Simulation summary

[DFT-r2SCAN] monoclinic Mg₅CdO₆ in C2/m, T = 600 K: lattice thermal conductivity (a) = 4.8 W/(m K), lattice thermal conductivity (b) = 4.2 W/(m K), lattice thermal conductivity (c) = 5.0 W/(m K)
[DFT-r2SCAN] Ca5Si3 in I4/mcm, (001) surface, ending in half a plane of Si over 2 Ca: outer atoms move out from slab middle (Si) = -0.61 Å
[r2SCAN+rVV10] Pm-3m ScAl3(100) on C2/c Ba2ZnO3(001): shortest distance across = 1.81 Å, interface dipole = 2.46 eV
[DFT-r2SCAN] sillenite Bi₁₂TiO₂₀: mean linear thermal expansion (100 K) = 13.2 ppm/K, mean linear thermal expansion (200 K) = 16.1 ppm/K, mean linear thermal expansion (300 K) = 17.2 ppm/K, mean linear thermal expansion (400 K) = 17.7 ppm/K, mean linear thermal expansion (500 K) = 18.0 ppm/K, mean linear thermal expansion (700 K) = 18.2 ppm/K